Crystal	Space group	Case	Theory	Remark	Result
brannerite-type MgV2O6	-	Mo_V	r2SCAN with HSE06 band edges	-	trap level Et − Ev (+1/0) 3.28 eV; trap depth Ec − Et (+1/0) 0.88 eV
InGaZnO4	P2/m, #10	Hf_In-Vac_O, alloy in an ordered configuration	PBE0	-	trap level Et − Ev (+3/+1) 2.86 eV
Ba2Ga6O11	Pnnm, #58	C_O, 8h site at (0.14, 0.95, 0.16)	HSE06	further charges may be stable	trap level Et − Ev (-1/-2) 4.04 eV; trap depth Ec − Et (-1/-2) 0.50 eV
CdZnSe2	I-42d	Se vacancy	DD-RSH-CAM	further charges may be stable	trap level Et − Ev (+2/0) 1.42 eV; trap depth Ec − Et (+2/0) 1.04 eV
SnS2	R-3m, #166	Nb_Sn, 6c (0, 0, 0.44)	r2SCAN+rVV10 with HSE06 band edges	-	trap level Et − Ev (+1/0) 1.23 eV; trap depth Ec − Et (+1/0) 1.03 eV; trap level Et − Ev (0/-1) 2.05 eV; trap depth Ec − Et (0/-1) 0.21 eV
CaY2O4	Cmcm, #63	N_O, Wyck. 4a, frac. coords. 0 0 0	HSE06	-	trap level Et − Ev (+1/0) 0.82 eV; trap depth Ec − Et (+1/0) 3.90 eV; trap level Et − Ev (0/-1) 2.02 eV; trap depth Ec − Et (0/-1) 2.70 eV
ordered Hf0.25Zr0.75O2	I-42m, #121	Vac_O, crystallographic site 8i, (x, y, z) = (0.25, 0.25, 0.1)	r2SCAN with HSE06 band edges	further charges may be stable	trap level Et − Ev (+2/0) 4.51 eV; trap depth Ec − Et (+2/0) 1.31 eV
zinc-blende GeSi	F-43m	Ce on Ge's site	r2SCAN with HSE06 band edges	-	trap level Et − Ev (+1/0) 0.49 eV; trap depth Ec − Et (+1/0) 0.61 eV; trap level Et − Ev (0/-1) 0.55 eV; trap depth Ec − Et (0/-1) 0.55 eV